Q: What does r2SCAN+rVV10 give for NiHfTe2 (nickel hafnium telluride) in #64?
A: The volume-normalized absorption cross section of a small nanosphere in water (400–700 nm) is 12 μm²/μm³ and the volume-normalized absorption cross section of a small nanosphere in water (700–1350 nm) is 5.3 μm²/μm³.